First-principles data

With r2SCAN (on a learned potential's structures, which DFT didn't relax again where its forces were small, with any size correction from that potential's own relaxations), we obtain for olivine LMP (ion: Li, by: vacancy, directions: 1) a migration barrier for Li by vacancies of 0.35 eV. Calculations on tetragonal lithium gallium sulfide in I-42d (ion: Li, by: vacancy, directions: 1) with r2SCAN+rVV10 (on a learned potential's structures, which DFT didn't relax again where its forces were small, with any size correction from that potential's own relaxations) yield a migration barrier for Li by vacancies of 0.44 eV.